{"formula": "HfO2", "sg": "C2/m", "xc": "DFT-PBEsol", "volume of the unit cell (Z = 8) [Å³]": 342.2}
{"formula": "CoNiGeSi", "sg": "Pmm2", "xc": "optB86b-vdW", "remark": "doubtful: it relaxed to a cell whose proportions differ from the given one's by over 8%", "volume of the unit cell (4 atoms) [Å³]": 48.41}